Task: estimate the r2SCAN result for Y2TiPt3Si4 [P-4m2].
Answer: V_zz at the Y nucleus 2.86 ×10²¹ V/m², asymmetry parameter η of the Y EFG tensor 0.67, V_zz at the Ti nucleus -0.41 ×10²¹ V/m², asymmetry parameter η of the Ti EFG tensor 0.00, modulus of the titanium nuclear quadrupole coupling e²Qq/h 2.47 MHz and highest-frequency Ti NQR line 0.529 MHz

Task: estimate the r²SCAN+U result for monoclinic MnAsO4·H2O [C2/c].
Answer: V_zz at the Mn nucleus -0.85 ×10²¹ V/m², asymmetry parameter η of the Mn EFG tensor 0.43, modulus of the manganese nuclear quadrupole coupling e²Qq/h 6.81 MHz, highest-frequency Mn NQR line 1.98 MHz, V_zz at the H nucleus 3.09 ×10²¹ V/m² and asymmetry parameter η of the H EFG tensor 0.09

Task: estimate the r2SCAN result for orthorhombic GaNi4Ge [Pmc2_1].
Answer: V_zz at the Ga nucleus 5.00 ×10²¹ V/m², asymmetry parameter η of the Ga EFG tensor 0.02, modulus of the gallium nuclear quadrupole coupling e²Qq/h 20.7 MHz, highest-frequency Ga NQR line 10.3 MHz, V_zz at the Ge nucleus 7.22 ×10²¹ V/m² and asymmetry parameter η of the Ge EFG tensor 0.10

Task: estimate the r²SCAN+rVV10 result for monoclinic PdNi5Te12 [C2/m].
Answer: V_zz at the Pd nucleus 1.97 ×10²¹ V/m², asymmetry parameter η of the Pd EFG tensor 0.10, modulus of the palladium nuclear quadrupole coupling e²Qq/h 31.4 MHz and highest-frequency Pd NQR line 9.39 MHz

Q: What does r²SCAN+rVV10 give for monoclinic TiZr2S6 [C2/m]?
A: The V_zz at the Zr nucleus is -1.47 ×10²¹ V/m², the asymmetry parameter η of the Zr EFG tensor is 0.48, the modulus of the zirconium nuclear quadrupole coupling e²Qq/h is 6.24 MHz, the highest-frequency Zr NQR line is 1.80 MHz, the V_zz at the Ti nucleus is -1.81 ×10²¹ V/m² and the asymmetry parameter η of the Ti EFG tensor is 0.11.

Task: estimate the r²SCAN+rVV10 result for CsYGeBr6 [P312].
Answer: V_zz at the Cs nucleus -4.00 ×10²¹ V/m², asymmetry parameter η of the Cs EFG tensor 0.00, modulus of the cesium nuclear quadrupole coupling e²Qq/h 0.332 MHz, highest-frequency Cs NQR line 0.071 MHz, V_zz at the Y nucleus -0.133 ×10²¹ V/m² and asymmetry parameter η of the Y EFG tensor 0.00

Q: What does r²SCAN+U give for monoclinic CoNiAgF6 [C2/c]?
A: The V_zz at the Co nucleus is 17.9 ×10²¹ V/m², the asymmetry parameter η of the Co EFG tensor is 0.81, the modulus of the cobalt nuclear quadrupole coupling e²Qq/h is 182 MHz and the highest-frequency Co NQR line is 36.3 MHz.

Task: estimate the r2SCAN result for Ag5SnSe6 [C2/m].
Answer: V_zz at the Sn nucleus 6.69 ×10²¹ V/m² and asymmetry parameter η of the Sn EFG tensor 0.05

Task: estimate the r2SCAN result for Hf3Zn [Pm-3m].
Answer: V_zz at the Hf nucleus 1.53 ×10²¹ V/m², asymmetry parameter η of the Hf EFG tensor 0.00, modulus of the hafnium nuclear quadrupole coupling e²Qq/h 125 MHz, highest-frequency Hf NQR line 26.7 MHz and V_zz at the Zn nucleus 0.00 ×10²¹ V/m²

Task: estimate the r²SCAN+rVV10 result for tetragonal GaInAg2Te4 [I-42m].
Answer: V_zz at the Ga nucleus -0.06 ×10²¹ V/m², asymmetry parameter η of the Ga EFG tensor 0.00, modulus of the gallium nuclear quadrupole coupling e²Qq/h 0.248 MHz, highest-frequency Ga NQR line 0.124 MHz, V_zz at the Te nucleus -31.9 ×10²¹ V/m² and asymmetry parameter η of the Te EFG tensor 0.66

Task: estimate the r2SCAN result for rhombohedral InRh3Ca2 [R-3m].
Answer: V_zz at the Ca nucleus -0.22 ×10²¹ V/m², asymmetry parameter η of the Ca EFG tensor 0.00, modulus of the calcium nuclear quadrupole coupling e²Qq/h 0.214 MHz, highest-frequency Ca NQR line 0.046 MHz, V_zz at the Rh nucleus -6.81 ×10²¹ V/m² and asymmetry parameter η of the Rh EFG tensor 0.03

Q: What does r2SCAN give for orthorhombic Pd2Mg5Sr [Immm]?
A: The V_zz at the Sr nucleus is 5.99 ×10²¹ V/m², the asymmetry parameter η of the Sr EFG tensor is 0.09, the modulus of the strontium nuclear quadrupole coupling e²Qq/h is 44.1 MHz, the highest-frequency Sr NQR line is 7.35 MHz, the V_zz at the Pd nucleus is -1.81 ×10²¹ V/m² and the asymmetry parameter η of the Pd EFG tensor is 0.27.

Task: estimate the r2SCAN result for tetragonal Pd2YB2C [I4/mmm].
Answer: V_zz at the Y nucleus 1.17 ×10²¹ V/m², asymmetry parameter η of the Y EFG tensor 0.00, V_zz at the B nucleus -1.89 ×10²¹ V/m², asymmetry parameter η of the B EFG tensor 0.00, modulus of the boron nuclear quadrupole coupling e²Qq/h 1.86 MHz and highest-frequency B NQR line 0.929 MHz

Q: What does r2SCAN give for tetragonal Mo2Ti [I4/mmm]?
A: The V_zz at the Ti nucleus is -0.52 ×10²¹ V/m², the asymmetry parameter η of the Ti EFG tensor is 0.00, the modulus of the titanium nuclear quadrupole coupling e²Qq/h is 3.11 MHz, the highest-frequency Ti NQR line is 0.667 MHz and the V_zz at the Mo nucleus is 0.04 ×10²¹ V/m².

Task: estimate the r²SCAN+rVV10 result for C7H4ClFO [P21/c].
Answer: V_zz at the O nucleus -13.7 ×10²¹ V/m², asymmetry parameter η of the O EFG tensor 0.20, modulus of the oxygen nuclear quadrupole coupling e²Qq/h 8.50 MHz, highest-frequency O NQR line 2.53 MHz, V_zz at the Cl nucleus 28.9 ×10²¹ V/m² and asymmetry parameter η of the Cl EFG tensor 0.28

Task: estimate the r2SCAN result for La2Pd3AlSi4 [P-4m2].
Answer: V_zz at the La nucleus 5.87 ×10²¹ V/m², asymmetry parameter η of the La EFG tensor 0.47, modulus of the lanthanum nuclear quadrupole coupling e²Qq/h 29.2 MHz, highest-frequency La NQR line 6.13 MHz, V_zz at the Al nucleus -1.60 ×10²¹ V/m² and asymmetry parameter η of the Al EFG tensor 0.00

Q: What does r2SCAN give for Ni15CuGe4 [P4/mmm]?
A: The V_zz at the Cu nucleus is -0.17 ×10²¹ V/m², the asymmetry parameter η of the Cu EFG tensor is 0.00, the modulus of the copper nuclear quadrupole coupling e²Qq/h is 0.909 MHz and the highest-frequency Cu NQR line is 0.455 MHz.

Task: estimate the r²SCAN+rVV10 result for triclinic C24H44Cu2O10 [P-1].
Answer: V_zz at the Cu nucleus -13.2 ×10²¹ V/m², asymmetry parameter η of the Cu EFG tensor 0.01, modulus of the copper nuclear quadrupole coupling e²Qq/h 70.5 MHz and highest-frequency Cu NQR line 35.2 MHz

Q: What does r2SCAN give for monoclinic Al2RePa [P2_1/m]?
A: The V_zz at the Re nucleus is 55.0 ×10²¹ V/m², the asymmetry parameter η of the Re EFG tensor is 0.17, the modulus of the rhenium nuclear quadrupole coupling e²Qq/h is 2581 MHz, the highest-frequency Re NQR line is 770 MHz, the V_zz at the Al nucleus is -1.37 ×10²¹ V/m² and the asymmetry parameter η of the Al EFG tensor is 0.71.

Task: estimate the r2SCAN result for rhombohedral Fe17Gd2.
Answer: V_zz at the Gd nucleus 6.15 ×10²¹ V/m², asymmetry parameter η of the Gd EFG tensor 0.00, modulus of the gadolinium nuclear quadrupole coupling e²Qq/h 189 MHz and highest-frequency Gd NQR line 94.4 MHz

Q: What does r²SCAN+rVV10 give for tetragonal Cd2GeSiAs4 [I-4]?
A: The V_zz at the As nucleus is -14.9 ×10²¹ V/m², the asymmetry parameter η of the As EFG tensor is 0.86, the modulus of the arsenic nuclear quadrupole coupling e²Qq/h is 112 MHz and the highest-frequency As NQR line is 62.5 MHz.

Task: estimate the r²SCAN+rVV10 result for triclinic C18H30F2O2P2 [P-1].
Answer: V_zz at the F nucleus 27.9 ×10²¹ V/m² and asymmetry parameter η of the F EFG tensor 0.17

Q: What does r2SCAN give for KDy(CO3)2 [C2/c]?
A: The V_zz at the K nucleus is 0.88 ×10²¹ V/m², the asymmetry parameter η of the K EFG tensor is 0.30, the modulus of the potassium nuclear quadrupole coupling e²Qq/h is 1.29 MHz, the highest-frequency K NQR line is 0.655 MHz, the V_zz at the C nucleus is 2.90 ×10²¹ V/m² and the asymmetry parameter η of the C EFG tensor is 0.24.

Q: What does r2SCAN give for Ta4CTe5 [C2/m]?
A: The V_zz at the C nucleus is -1.88 ×10²¹ V/m² and the asymmetry parameter η of the C EFG tensor is 0.16.